{"formula": "half-Heusler LuNiBi", "xc": "DFT (r2SCAN)", "elastic constant (C11) [GPa]": 185, "elastic constant (C12) [GPa]": 47.2, "elastic constant (C44) [GPa]": 52.4}
{"formula": "Sc2Ga", "sg": "P63/mmc", "xc": "DFT (r2SCAN)", "colour CIELAB (L*)": 74, "colour CIELAB (a*)": 2, "colour CIELAB (b*)": 6, "colour CIELAB (C*)": 6}